Within r2SCAN+D3(BJ)-ATM, ZrV2GaN in Cmcm is found to have a volume of 13 Å³ per atom.